Task: estimate the r2SCAN+rVV10 result for glassy Al0.78Si0.17Sr0.05O1.56 (remark: a learned potential made the glass).
Answer: isochoric specific heat capacity from harmonic phonons at 500 K 0.952 J/g·K and isochoric specific heat capacity from harmonic phonons at 600 K 1.00 J/g·K

Task: estimate the r2SCAN + SOC result for free holes in lanthanum tin oxide (La2SnO5) (space group Pnma, #62) (remark: The holes are so heavy that they may hop rather than move in bands, which the calculation assumes).
Answer: highest power factor normalised by the relaxation time at 300 K 8.7 ×10¹⁰ W/(m K² s), highest power factor normalised by the relaxation time at 600 K 9.8 ×10¹⁰ W/(m K² s) and highest power factor normalised by the relaxation time at 900 K 10 ×10¹⁰ W/(m K² s)

Task: estimate the HSE06 hybrid DFT result for CsCl-type MnPd ((110) in-plane biaxial strain of +2%) (remark: not the ground state).
Answer: density of states N(E) averaged over approximately E_F ± 0.2 eV 0.356 states/eV per atom, electron spin polarization in an energy window around E_F -20.48 %, maximum site-projected spin moment 4.497 Bohr magnetons and ⟨σ_∥⟩ (tension positive) 3.134 GPa
Measurements on unstrained MnPd (CuAuI type, P4/mmm) find an ordered moment of 4.4 μB (for Mn, 298 K, neutron diffraction).

Task: estimate the r2SCAN meta-GGA result for half-Heusler AsIrZr.
Answer: crystallographic density D_x 10.35 g cm⁻³, mean nearest-neighbor separation 2.653 Å, a-axis lattice constant 6.126 Å and average of the 4 shortest interatomic distances from the As site 2.653 Å

Task: estimate the r2SCAN meta-GGA result for the A15 AsV3(100) surface (space group Pm-3n, #223) (outermost layer V2As, subsurface V and, on the other side, outermost layer V, subsurface V2As).
Answer: average surface energy 2.55 J m⁻² and directionally averaged mean tensile surface stress f 2.5 N/m

Q: What does r2SCAN with HSE06 band edges give for H at an interstitial site in orthorhombic dicalcium silicide?
A: The E(−/+) - E_VBM is 0.29 eV and the E_CBM - E(−/+) is 0.42 eV.

Q: What does r2SCAN shifted to the HSE06 gap give for As2Fr3LaO8 (space group P-3m1, #164)?
A: The RI at 589 nm (polarization ⊥ c) is 1.77 and the real part of the refractive index for E ∥ c at 589 nm is 1.76.

Q: What does r2SCAN+rVV10 with HSE06 band edges give for F on S's site in SbPS4 (space group P-1) (site 2i at 0.24 0.63 0.66, in the growth that favours it most)?
A: The E_form at the VBM (q = +1) is -0.65 eV, the E_form at the VBM (q = 0) is 1.27 eV and the E_form at the VBM (q = -1) is 2.54 eV.

Q: What does r2SCAN meta-GGA give for V4Cr3Ir intermetallic (space group P4/mmm, #123)?
A: The elastic stiffness constant C11 is 293 GPa, the elastic stiffness constant C12 is 126 GPa, the elastic stiffness constant C13 is 65.9 GPa, the elastic stiffness constant C33 is 365 GPa, the elastic stiffness constant C44 is 88.2 GPa and the elastic stiffness constant C66 is 143 GPa.

Q: What does HSE06 hybrid DFT give for copper fluoride (Cu2F5) (space group C2/c, #15)?
A: The computed VBM–CBM gap is 1.16 eV.

Q: What does r2SCAN meta-GGA give for ZnAl10O16 (space group R3m)?
A: The NLO coefficient d_powder is 0.08 pm/V, the largest second-harmonic generation d coefficient for all-parallel polarisations is 0.19 pm/V and the Miller's delta is 0.009 pm/V.

Q: What does r2SCAN with HSE06 band edges give for largely disordered BaCr on amorphous HfSiO4 with 2 O/nm² between them (remark: a learned potential made the glass; doubtful)?
A: The p-type barrier height is 5.244 eV.

Q: What does DFT-LDA give for calcium indium selenide (CaIn2Se4) (space group I422, #97)?
A: The volume per atom is 25.7 Å^3/atom.

Q: What does r2SCAN meta-GGA give for hafnium platinum germanide (Hf2Pt9Ge) (space group P4/mmm, #123)?
A: The interband contribution to ε_2 at 3 eV is 25 and the interband contribution to ε_2 at 5 eV is 11.

Q: What does HSE06 hybrid DFT give for Zn4SeS3 (space group R3m)?
A: The volume per atom is 20.7 Å^3/atom.

Task: estimate the r2SCAN+rVV10 result for Cs4GeS4 (space group P42/nmc).
Answer: abs(C_Q) for Ge 4.34 MHz, highest-frequency Ge NQR line 0.723 MHz, sulfur electric field gradient (V_zz) 15.3 ×10²¹ V/m², asymmetry parameter η of the S EFG tensor 0.13, abs(C_Q) for S 25.7 MHz and highest-frequency S NQR line 12.9 MHz

Task: estimate the GGA-PBEsol result for Pb4SeTe3 (space group P4/mmm) (-1.5% biaxial strain in the (110) plane).
Answer: volume per atom 31.3 Å^3/atom

Q: What does r2SCAN+U+rVV10 give for potassium sodium chromium bromide (K3Na3CrBr8) (space group C2/m, #12)?
A: The average chromium spin moment with its induced spin polarisation included is 4 Bohr magnetons.

Q: What does r2SCAN+rVV10 give for S18Se8Ti13 (space group P-3m1, #164)?
A: The computed VBM–CBM gap is 0.00 eV.

Q: What does r2SCAN + SOC give for free holes in X2-scandium oxyorthosilicate?
A: The thermoelectric power (TEP) at 300 K with doping of 1e+18 per cubic centimetre is 738 μV/K, the thermoelectric power (TEP) at 300 K with doping of 1e+19 per cubic centimetre is 539 μV/K, the thermoelectric power (TEP) at 300 K with doping of 1e+20 per cubic centimetre is 341 μV/K and the thermoelectric power (TEP) at 300 K with doping of 1e+21 per cubic centimetre is 139 μV/K.

Task: estimate the RPA+ on HSE06's orbitals result for O migration by the vacancy mechanism in MgO (rock-salt, charge +2) (remark: not checked against measurements).
Answer: migration barrier for the shortest hop (2.97 Å) 2.21 eV

Task: estimate the r2SCAN+U+rVV10 result for KCuVBr5 (space group C2/c).
Answer: volume per atom 27.7 Å^3/atom

Q: What does r2SCAN meta-GGA give for Sc2MnRh9 intermetallic (space group P4/mmm, #123)?
A: The scandium electric field gradient (V_zz) is 0.04 ×10²¹ V/m², the asymmetry parameter η of the Sc EFG tensor is 0.90, the abs(C_Q) for Sc is 0.225 MHz, the highest-frequency Sc NQR line is 0.044 MHz, the manganese electric field gradient (V_zz) is 0.32 ×10²¹ V/m² and the asymmetry parameter η of the Mn EFG tensor is 0.69.

Task: estimate the GGA-PBEsol result for FePdPt2 intermetallic (space group P4/mmm, #123) (uniaxial strain ε = -0.75% along [110]).
Answer: lowest zone-center optical phonon frequency (negative if imaginary) 102.0 1/cm

Q: What does HSE06 hybrid DFT give for the MnO5Se2(110) surface (space group C2/c, #15) (outermost layer Se, subsurface O, from the bulk band edges)?
A: The VBM depth below vacuum is 5.85 eV.

Q: What does r2SCAN+rVV10 give for CdO4Sb2 (space group C2/m, #12)?
A: The hole effective mass along [010] is 0.59 m₀, the c-axis hole effective mass is 1.4 m₀ and the hole effective mass along a* is 18 m₀.

Q: What does HSE06 hybrid DFT give for zinc hydrogen sulfate (Zn(HSO4)2) (space group P21/c, #14)?
A: The computed minimum direct band gap is 7.12 eV and the computed electronic band gap E_g with SOC included is 7.12 eV.

Task: estimate the r2SCAN meta-GGA result for HfZr2Ni4Bi2Sb2 (space group I-42m).
Answer: root-mean-square displacement of Hf along one axis at 0 K 0.029 Å, root-mean-square displacement of Zr along one axis at 0 K 0.034 Å, root-mean-square displacement of Ni along one axis at 0 K 0.041 Å, root-mean-square displacement of Bi along one axis at 0 K 0.030 Å and root-mean-square displacement of Sb along one axis at 0 K 0.034 Å

Task: estimate the r2SCAN+rVV10 result for Pnma SrZrO3(010) on P21/c As2Se3(010).
Answer: work of separation 0.53 J m⁻², minimum distance across the interface d_min 2.67 Å and dipole-induced potential shift at the interface -1.13 eV

Task: estimate the r2SCAN meta-GGA result for sodium hexafluoroplumbate (Na2PbF6) (space group P42/mnm, #136).
Answer: hull distance 0.0 meV/atom, cohesive energy (E_coh) 3.72 eV atom⁻¹, crystallographic density D_x 4.53 g cm⁻³ and formation enthalpy with spin-orbit coupling -2.545 eV atom⁻¹

Task: estimate the r2SCANh result for BiF16KO4Ta4 (space group Pnn2, #34).
Answer: computed electronic band gap E_g with SOC included 4.63 eV, crystallographic density D_x 5.17 g cm⁻³ and E_hull (compound itself excluded from the hull) 49 meV/atom

Task: estimate the r2SCAN meta-GGA result for barium zirconium oxide (Ba4ZrO6) (space group R-3c, #167).
Answer: zirconium electric field gradient (V_zz) -0.172 ×10²¹ V/m², asymmetry parameter η of the Zr EFG tensor 0.00, abs(C_Q) for Zr 0.731 MHz, highest-frequency Zr NQR line 0.219 MHz, oxygen electric field gradient (V_zz) 1.06 ×10²¹ V/m² and asymmetry parameter η of the O EFG tensor 0.79